We ran DFT (r2SCAN) on wurtz-stannite Ag$_{2}$CdSiS$_{4}$ and found that its lowest Γ-point phonon frequency excluding acoustic modes (imaginary reported as negative) is 31.54 1/cm.

We ran PET-MAD-S 1.6+D3(BJ) (machine-learned potential) on HgZn$_{3}$S$_{3}$Te (R3m) (uniaxially strained by -1.6% along [1$\bar{1}$00]) and found that its lowest Γ-point phonon frequency excluding acoustic modes (imaginary reported as negative) is 13.98 1/cm.

We ran PET-OMat-S (machine-learned potential) on CN (Pnnm) (-4.5% biaxial strain in the (010) plane, other dimensions held) and found that its lowest Γ-point phonon frequency excluding acoustic modes (imaginary reported as negative) is 351.3 1/cm.

When Mg$_{4}$ZnGa (I422) is calculated with PET-OMat-S (machine-learned potential), the lowest Γ-point phonon frequency excluding acoustic modes (imaginary reported as negative) is 98.03 1/cm.